r2SCAN+rVV10 with independent particles and HSE06's gap run on trigonal Tl2ZrF6 (P-3m1), gap: HSE06, wavelength: 180, thickness: 500 finished: ε_∞ (IPA) = 3.12
DFT-r2SCAN run on Ce3Ni7Al13Ge6 (R3m) finished: enthalpy of formation = -0.6 eV atom⁻¹
DFT-PBEsol run on cubic NiSi2 (Fm-3m), at 6 GPa (remark: without LO-TO splitting) finished: highest phonon wavenumber at q = 0 (without LO–TO splitting) = 353 cm^-1
derived from G0W0 from r2SCAN run on orthorhombic K2AuSb (Cmcm) finished: computed absolute difference between the G0W0 band gap and 2.3 eV = 0.43 eV
DFT-r2SCAN run on CsBaCuF5 (C2/c) finished: net magnetic moment μ = 0.0 μB/atom
DFT-r2SCAN run on tetragonal NaAlSe2 (I-42d) finished: energy above the convex hull of competing phases = -61 meV atom⁻¹
r2SCAN+rVV10 run on tetragonal Li4Cu2Te3 (I4/mmm) finished: ρ = 4.74 g cm⁻³, energy above the convex hull of competing phases = 81 meV atom⁻¹, E_coh per atom = 3.20 eV atom⁻¹
r2SCAN+rVV10 run on rhombohedral NaTlSe2 (R-3m) finished: enthalpy of formation = -0.7 eV atom⁻¹
DFT-r2SCAN run on rhombohedral Na2Ni3S4 (R-3m) finished: high-frequency relative permittivity = 7.12, lowest optical phonon frequency = 64 cm^-1, max. Gamma-point phonon frequency (incl. LO/TO splitting) = 388 cm^-1, vibrational frequency of sodium moving in phase with its own copies = 97 cm^-1
DFT-r2SCAN run on trigonal KGeSiH (P3m1) finished: computed Kane energy E_P of the lowest direct interband transition = 13.53 eV, computed blueshift of the optical absorption onset from the electronic band gap = 0.05 eV
DFT-PBEsol run on hexagonal ordered CdS0.5Se0.5 (P-6m2) finished: V/N = 21 Å3/atom
vdW-DF-cx run on HfSnO3 (R-3) finished: enthalpy of formation = -2.6 eV atom⁻¹